r²SCAN gives Y3Mg3C [Fd-3m, cubic] a main component V_zz of the EFG tensor at Y of -12.9 ×10²¹ V/m², an yttrium electric field gradient (EFG) asymmetry parameter of 0.12, a main component V_zz of the EFG tensor at C of 0.45 ×10²¹ V/m² and a carbon electric field gradient (EFG) asymmetry parameter of 0.00. r²SCAN predicts that Sc2Fe3Cu [P6_3/mmc, hexagonal] has a 3d-projected local density of states at the Fermi level per eV per scandium atom of 0.51, a 3d-projected local density of states at the Fermi level per eV per iron atom of 0.69 and a 3d-projected local density of states at the Fermi level per eV per copper atom of 0.15. r²SCAN gives IrPd2Sb6 [P-31m, trigonal] an imaginary part of the interband dielectric function at 3 eV of 18 and an imaginary part of the interband dielectric function at 5 eV of 6.6. RPA@r2SCAN predicts that LiBeN [P6_3/mmc, hexagonal] has a formation energy per atom of -0.95 eV/atom. r²SCAN predicts that BaPbAl4O8 [Imm2] has a hull distance of 17 meV per atom, an energy of cohesion of 6.01 eV/atom, a ρ of 4.91 g/cm^3 and an E_form (SOC) of -2.989 eV/atom. r²SCAN gives Nb2B [I4/mcm, tetragonal] a formation energy per atom of -0.50 eV/atom. r²SCAN predicts that Mn2RhIr [I4/mmm] has an unscreened free-electron (Drude) plasma energy of 4.82 eV, a minimum unscreened plasma energy over polarizations of 3.80 eV, a lowest volume plasmon energy E_p of 22.63 eV, an α_s (opaque sample) of 37 %, a visible transmittance T_vis at a film thickness of 10 nm of 9 % and a width of the hyperbolic frequency range of 0.00 eV. PBEsol+D3(BJ) predicts that Ba3Mg3SbAs2H3 [R3, rhombohedral] (remark: doubtful: it relaxed to a cell whose proportions differ from the given one's by over 8%) has a cell volume per atom of 21.1 Å³/atom.